Calculated properties

RhAl₂ [Fm3̄m]
functional: PET-OMat-S (machine-learned potential)
volume of the conventional unit cell (Z = 4): 202.3 Å³